Computed values

rhombohedral Li$_{15}$Nb$_{16}$O$_{48}$ (#146)
functional: DFT (r2SCAN)
DOS at E$_{F}$: 0.21 per eV per atom

rhombohedral GdAu$_{3}$Al$_{7}$ (#167)
functional: DFT (r2SCAN)
DOS at E$_{F}$: 0.18 per eV per atom

monoclinic Sb$_{3}$Te$_{2}$S$_{2}$ (#12)
functional: r2SCAN+rVV10
DOS at E$_{F}$: 0.24 per eV per atom

hexagonal LaAgAu (#187)
functional: DFT (r2SCAN)
DOS at E$_{F}$: 0.73 per eV per atom

tetragonal MnNiCu$_{2}$ (#119)
functional: DFT (r2SCAN)
DOS at E$_{F}$: 0.36 per eV per atom

monoclinic Li$_{2}$ZrGeTe$_{4}$ (#10)
functional: r2SCAN+rVV10
DOS at E$_{F}$: 0.019 per eV per atom

tetragonal SrLaIr$_{4}$Ge$_{4}$ (#123)
functional: DFT (r2SCAN)
DOS at E$_{F}$: 0.38 per eV per atom

monoclinic Ru$_{4}$Rh$_{3}$Pt$_{2}$ (#12)
functional: DFT (r2SCAN)
DOS at E$_{F}$: 0.94 per eV per atom

orthorhombic Sc$_{5}$ZrAl$_{6}$ (#71)
functional: DFT (r2SCAN)
DOS at E$_{F}$: 0.46 per eV per atom

Mn5Ge3 (P63/mcm)
functional: DFT (r2SCAN)
DOS at E$_{F}$: 0.41 per eV per atom

orthorhombic GaV$_{2}$S$_{4}$ (#44)
functional: DFT (r2SCAN)
DOS at E$_{F}$: 0.20 per eV per atom

tetragonal EuRu$_{2}$P$_{2}$ (#139)
functional: DFT (r2SCAN)
DOS at E$_{F}$: 0.43 per eV per atom

tetragonal La$_{2}$TaRh$_{3}$Ge$_{4}$ (#115)
functional: DFT (r2SCAN)
DOS at E$_{F}$: 0.65 per eV per atom

Ag3ZnGa3 (P63/m)
functional: DFT (r2SCAN)
DOS at E$_{F}$: 0.27 per eV per atom

trigonal CmCu$_{2}$P$_{2}$ (#164)
functional: DFT (r2SCAN)
DOS at E$_{F}$: 0.48 per eV per atom

monoclinic Sr$_{3}$Al$_{2}$Ge$_{2}$ (#12)
functional: DFT (r2SCAN)
DOS at E$_{F}$: 0.36 per eV per atom

PdClF3 (P1)
functional: r2SCAN+rVV10
DOS at E$_{F}$: 0.27 per eV per atom

tetragonal Sr$_{2}$IrPt$_{3}$Sb$_{4}$ (#115)
functional: DFT (r2SCAN)
DOS at E$_{F}$: 0.57 per eV per atom

monoclinic La$_{3}$CoZn (#12)
functional: DFT (r2SCAN)
DOS at E$_{F}$: 0.68 per eV per atom

orthorhombic Cr$_{3}$PdB$_{3}$ (#63)
functional: DFT (r2SCAN)
DOS at E$_{F}$: 0.35 per eV per atom

monoclinic HfNbBi (#12)
functional: DFT (r2SCAN)
DOS at E$_{F}$: 0.70 per eV per atom

cubic Ca$_{12}$Ag$_{6}$In (#204)
functional: DFT (r2SCAN)
DOS at E$_{F}$: 0.78 per eV per atom

orthorhombic Ti$_{8}$CrSb$_{2}$ (#71)
functional: DFT (r2SCAN)
DOS at E$_{F}$: 0.66 per eV per atom

monoclinic TiVTe$_{4}$ (#12)
functional: r2SCAN+rVV10
DOS at E$_{F}$: 0.46 per eV per atom

orthorhombic CaPd$_{5}$Sb$_{2}$ (#71)
functional: DFT (r2SCAN)
DOS at E$_{F}$: 0.60 per eV per atom

monoclinic HfTi$_{2}$Pd$_{4}$As$_{4}$ (#6)
functional: DFT (r2SCAN)
DOS at E$_{F}$: 0.14 per eV per atom

UPdBa$_{2}$S$_{5}$ (Cmc2$_{1}$)
functional: r2SCAN+rVV10
DOS at E$_{F}$: 0.44 per eV per atom

orthorhombic Mg$_{2}$CoRhAs$_{2}$ (#72)
functional: DFT (r2SCAN)
DOS at E$_{F}$: 0.39 per eV per atom

Mg5Zn2Al (P63/mmc)
functional: DFT (r2SCAN)
DOS at E$_{F}$: 0.29 per eV per atom

ScRuGa3 (Pm-3m)
functional: DFT (r2SCAN)
DOS at E$_{F}$: 0.26 per eV per atom

rhombohedral Hf$_{2}$InN (#166)
functional: DFT (r2SCAN)
DOS at E$_{F}$: 0.35 per eV per atom

NbNi2Te3 (P21/m)
functional: r2SCAN+rVV10
DOS at E$_{F}$: 0.42 per eV per atom